Computed values

MnSiF₆ (R3̄) was studied in r²SCAN+U, where its principal EFG component Vzz at the Mn site equals -0.48 ×10²¹ V/m², its electric field gradient asymmetry η at the manganese nucleus equals 0.00, its abs(CQ) for Mn equals 3.86 MHz, its frequency of the uppermost Mn NQR line equals 1.16 MHz, its principal EFG component Vzz at the Si site equals -0.094 ×10²¹ V/m² and its electric field gradient asymmetry η at the silicon nucleus equals 0.00. InAl₄N₂P₃ (R3m) was studied in PBEsol, where its average volume per atom equals 17 A^3/atom. Ba2Lu2O5 (P4/mmm) was studied in r2SCAN, where its harmonic mean of the directional hole effective masses equals 1.604 m_0. R-3m Bi3Se4(0001) on P4/nmm BaHBr(001) was studied in r²SCAN+rVV10, where its minimum interfacial distance equals 3.44 Å and its interface dipole equals -0.278 eV. double perovskite Gd₂ZnTiO₆ was studied in r²SCAN+U+rVV10, where its formation energy per atom equals -3.3 eV atom⁻¹. Within r²SCAN+rVV10, a-(TiO₂)₀.₄₇₁(HfO₂)₀.₃₂₅(WO₃)₀.₁₅₇(Ta₂O₅)₀.₀₄₇ (remark: a learned potential made the glass) is found to have a specific heat capacity in the harmonic approximation at 100 K of 0.154 J/g·K, a specific heat capacity in the harmonic approximation at 150 K of 0.233 J/g·K, a specific heat capacity in the harmonic approximation at 200 K of 0.295 J/g·K, a specific heat capacity in the harmonic approximation at 250 K of 0.341 J/g·K, a specific heat capacity in the harmonic approximation at 300 K of 0.376 J/g·K and a specific heat capacity in the harmonic approximation at 400 K of 0.422 J/g·K. FePtO₄ (Cmmm) was studied in r²SCAN+U, where its interband contribution to ε2 at 0.5 eV equals 22, its interband contribution to ε2 at 0.75 eV equals 9.9, its interband contribution to ε2 at 1 eV equals 4.0, its interband contribution to ε2 at 1.25 eV equals 2.8, its interband contribution to ε2 at 1.5 eV equals 2.7 and its interband contribution to ε2 at 2 eV equals 2.9. SrHfV2O8 (C2/m) (-0.75% uniaxial strain along [001]) was studied in r²SCAN0, where its computed minimum direct band gap equals 5.740 eV. Ta₂Ni₃Zn (P6₃/mmc) was studied in r2SCAN, where its density of states at the Fermi energy including spin-orbit interaction equals 0.78 per eV per atom and its cohesive energy with SOC equals 5.25 eV atom⁻¹. Within r²SCAN with HSE06 band edges, the interface between ScSi and Si(110), with segregated B (remark: this method failed its lab check) is found to have an n-type Schottky barrier height of 0.51 eV and a p-type Schottky barrier height of 0.61 eV. NaLi₂PuCl₆ (R3) was studied in r2SCAN, where its n-type DOS effective mass equals 27 m_0, its NC (300 K) equals 3.4e+21 cm^-3, its spacing of the two lowest conduction bands in the spin channel of the CBM equals 0.02 eV, its ΔE from CBM to opposite-spin CBM equals 1.65 eV, its mh* (DOS) equals 27 m_0 and its VB effective density of states at 300 K equals 3.5e+21 cm^-3. Na3BO3 (P21/c) was studied in r2SCAN, where its compression modulus equals 57 GPa. Within r²SCAN+rVV10, I-43d Bi4Ge3O12(100) on F-43m BP(100) is found to have a minimum interfacial distance of 1.33 Å. Within PET-OMat-S (machine-learned potential), Ta2Ni5Pd5 (Pmmm) is found to have a lowest zone-centre optic mode frequency (negative when imaginary) of 65.53 cm⁻¹. Within r2SCAN, RuPd₃As₂ (Ibam) (remark: metallic, and in good metals electrons carry most of the heat) is found to have a K/G of 5.17, a longitudinal acoustic velocity of 4.32 km s⁻¹, a sound velocity vT (shear mode) of 1.69 km s⁻¹, a mean acoustic wave velocity of 1.92 km s⁻¹, a Debye temperature TD of 227 K and an amorphous limit of the lattice thermal conductivity of 0.68 W m⁻¹ K⁻¹. A vacant Ag site (VAg) in AgMg₂InTe₄ (I4̄2m) was studied in r²SCAN+rVV10 with HSE06 band edges (remark: further charges may be stable), where its acceptor level (-1/0) above Ev equals 0.23 eV and its acceptor level (-1/0) below Ec equals 1.82 eV. Zr₄PdNi (I422) was studied in PET-OMat-S (machine-learned potential) (remark: without LO-TO splitting), where its maximum zone-center phonon frequency (no LO-TO splitting) equals 226 cm⁻¹. Within r2SCAN, Mn₅Ge (Cmmm) is found to have a shear modulus of elasticity of 50.5 GPa, a Young's modulus of 123 GPa, a Poisson's ratio ν of 0.22, a ρ of 6.90 g/cm³, a bulk modulus −V(∂P/∂V) of 72.5 GPa and a Ranganathan–Ostoja-Starzewski anisotropy index of 2.4. Hole carriers in Ag₃Bi₃SnSe₈ (R3̄m) was studied in HSE06 with spin–orbit coupling, where its S at carrier concentration 1e+18 cm⁻³ and T = 300 K equals 500 μV K⁻¹, its S at carrier concentration 1e+19 cm⁻³ and T = 300 K equals 306 μV K⁻¹, its S at carrier concentration 1e+20 cm⁻³ and T = 300 K equals 139 μV K⁻¹ and its S at carrier concentration 1e+21 cm⁻³ and T = 300 K equals 63 μV K⁻¹. Mg₄MnTe₄Se (Cm) was studied in HSE06, where its maximum local magnetic moment equals 4.52 μ_B, its μ0M equals 0.00 T and its E(lowest non-FM order) − E(FM) equals -15 meV per magnetic atom. Within Boltzmann equation in r²SCAN+U, ZnNiO2 (R-3m) (remark: without scattering by spins) is found to have a ratio of maximum to minimum directional lattice thermal conductivity at 300 K from the Boltzmann transport equation with r2SCAN+U of 1.00, a r2SCAN+U phonon thermal conductivity at 300 K in the direction of poorest heat conduction of 12.1 W m⁻¹ K⁻¹ and a r2SCAN+U BTE lattice thermal conductivity κ_lat at 300 K, averaged over x, y and z of 12.11 W m⁻¹ K⁻¹. Within r²SCAN with spin–orbit coupling, CsCdInAs₂ (C2/m) is found to have a valence-band spin splitting Δv of 0.00 meV, a valence-band spin-splitting strength αv of 0.00 eV Å, a CB spin splitting of 0.00 meV and a conduction-band spin-splitting coefficient α of 0.00 eV Å. Within r2SCAN, CsClO₂ (Cmcm) is found to have an occupation n_5p per Cs atom of 6.0, a Cs 5p-band center vs. VBM (occupied states) of -7.84 eV, an occupation n_3p per Cl atom of 3.5, a Cl 3p-band center vs. VBM (occupied states) of -6.09 eV, an occupation n_2p per O atom of 4.7 and an O 2p-band center vs. VBM (occupied states) of -3.67 eV. Pb substituting for Li (site 1 of 3) in Li5ReO6 (C2/m) (1 in 20) was studied in mBEEF, where its net magnetic moment of the simulation cell (spin only) equals 1 μ_B and its maximum spin magnetic moment on a single atom equals 0.367 μ_B.